We ran r2SCAN meta-GGA on Cs3Ag4Te3Cl in P-6m2 and found that its ρ is 4.74 g/cm3 and its cohesive energy is 2.72 eV per atom.
When MgFeInS4 in P3m1 is calculated with r2SCAN meta-GGA, the theoretical minimum vertical gap between the valence and conduction bands is 0.94 eV.
We ran DFT (PBE) on AuGaBi in Cmce and found that its magnetic moment per atom is 0.0 Bohr magnetons per atom.
We ran r2SCAN+rVV10 on CsCr2F7 in Cmcm and found that its shear modulus μ is 30 GPa and its Young's modulus of elasticity is 73 GPa.
We ran r2SCAN meta-GGA on YBeAl2B in I4mm and found that its ρ is 3.79 g/cm3, its cohesive energy is 4.62 eV per atom and its total density of states (TDOS) at E_F is 0.086 per eV per atom.
When NaCuGe4Te5 in I-4 is calculated with HSE06 hybrid DFT, the theoretical minimum vertical gap between the valence and conduction bands is 1.28 eV.
We ran r2SCAN with spin-orbit coupling on Ca2CuZn2As3 in P63/mmc and found that its spin splitting at the top of the valence band with the r2SCAN meta-GGA is 0.000 meV, its Rashba parameter at the VBM (r2SCAN) is 0.00 eV Å, its spin splitting at the bottom of the conduction band with the r2SCAN meta-GGA is 0.000 meV, its r2SCAN Rashba coefficient α_R at the CBM is 0.00 eV Å and its valley splitting Δ_v of the valence band edge at the r²SCAN level is 0.000 meV.
We ran r2SCAN meta-GGA on MoIrGe in Pnma and found that its maximum local moment m_max is 0.96 Bohr magnetons, its volume magnetization μ_0M is 0.00 T, its magnitude of the spin polarization at the Fermi level is 0.0 % and its E(lowest non-FM order) − E(FM) is -10.7 meV per magnetic atom.
When Li2Cu5S5 in P3m1 is calculated with DFT (PBEsol), the ρ is 4.47 g/cm3 and the total density of states (TDOS) at E_F is 0.67 per eV per atom.
When TiNb2CN2 in I4/mmm is calculated with DFT (PBEsol), the lowest zone-centre optic mode frequency (negative when imaginary) is 135.5 cm⁻¹.
When CdIn2 in Fm-3m is calculated with WC (remark: doubtful), the Fermi velocity averaged over the Fermi surface is 13.14 10⁵ m/s.
We ran r2SCAN+rVV10 on ZrCu3Hg5 in I4mm and found that its volume per atom is 18 Å^3/atom.